compound; symmetry; system; theory; displacement of surface indium atoms away from the middle of the slab [Å]
Sr3In2Ge; Cmcm; (001) slab, In-terminated, with Sr beneath; r2SCAN; -0.14